Calculated properties

formula & space group & method & remark & effective mass of electrons [m₀] \\
\hline
Ca2Bi10O17 & Cm & r2SCAN+rVV10 & - & 0.80 \\
LiTl$_{2}$VO$_{4}$ & Cmc2$_{1}$, #36 & r2SCAN & - & 1.60 \\
TaNb2O6 & P42/mnm & HSE06 with spin-orbit coupling where it matters, over all directions & without spin-orbit coupling & 0.90 \\
NaBiS2 & Cmmm & LAK & - & 0.17 \\